[LDA] In2TeSe (space group R3m): unit cell volume (hexagonal axes, 12 atoms) = 374.5 Å³
[GGA-PBE] tetragonal Hf2CaPbO6 (space group P4/mmm, #123): unit cell volume = 141.7 Å³, number of atoms in the cell = 10
[r2SCAN+rVV10] hexagonal Ta2Hf3Ge3 (space group P63/mcm, #193): unit cell volume (16 atoms) = 285.4 Å³
[GGA-PBEsol] η-Ni3Ti: unit cell volume = 180.2 Å³, number of formula units Z = 4
[r²SCAN] orthorhombic Fr2AsP2 (space group Fmmm, #69): unit cell volume (Z = 8) = 1579 Å³
[r²SCAN] tetragonal Pd4SrSi4 (space group P42/nmc, #137): unit cell volume = 303.5 Å³, number of formula units Z = 2
[GGA-PBEsol] tetragonal Pd4RuFe3Sc8 (space group I4/mmm, #139): unit cell volume = 512.7 Å³, number of formula units Z = 2
[optB88-vdW] A-type Sc2O3: unit cell volume (Z = 1) = 55.80 Å³
[r2SCAN+rVV10] trigonal In3CdAsSe4 (space group P3m1, #156): unit cell volume (Z = 1) = 251.5 Å³
[r2SCAN+rVV10] NaBr·2H2O (space group P21/c): unit cell volume = 403.8 Å³, number of formula units Z = 4, volume per atom = 12.62 Å³
[r2SCAN+rVV10] Li6V2O7 (space group C2/c): unit cell volume = 516.6 Å³, number of formula units Z = 4, volume per atom = 8.610 Å³
[HSE] tetragonal Cu2AgI4 (space group P-42m, #111): unit cell volume (Z = 1) = 232.2 Å³
[r²SCAN] Pb4LuNb3O13 (space group P1): unit cell volume = 312.7 Å³, number of formula units Z = 1
[r2SCAN+U] monoclinic MnAc2NaO6 (space group P21/c, #14): unit cell volume = 264.6 Å³, number of atoms in the cell = 20
[r²SCAN] hexagonal perovskite MgCsCl3: unit cell volume = 285.6 Å³, number of formula units Z = 2, volume per atom = 28.56 Å³
[r2SCAN+U] triclinic Mn5F14 (space group P-1, #2): unit cell volume (Z = 1) = 246.8 Å³
[r²SCAN] Zn(HCO2)2 (space group P21/c): unit cell volume = 180.2 Å³, number of atoms in the cell = 18
[GGA-PBEsol] rhombohedral Sn3Ge7 (space group R3m, #160): unit cell volume (hexagonal axes) = 790.8 Å³, number of formula units Z = 3, volume per atom = 26.36 Å³
[PET-OMat-S+D3(BJ) (machine-learned potential)] orthorhombic Li2SiTeSe2 (space group Cmc21, #36): unit cell volume (24 atoms) = 575.8 Å³
[HSE06+D3] ZrW2O8 (space group P213) (remark: D3 may have made this false): unit cell volume = 765.2 Å³, number of formula units Z = 4, volume per atom = 17.39 Å³
[LDA] rock salt LiBr: unit cell volume = 151.5 Å³, number of formula units Z = 4
[GGA-PBEsol] tetragonal Ru2TiMg (space group P4/mmm, #123): unit cell volume = 57.85 Å³, number of formula units Z = 1, volume per atom = 14.46 Å³
[r²SCAN] MgZr3C (space group Pm-3m): unit cell volume = 97.15 Å³, number of atoms in the cell = 5
[r2SCAN+U] monoclinic FeO2 (space group C2/m, #12): unit cell volume (Z = 4) = 132.1 Å³, volume per atom = 11.01 Å³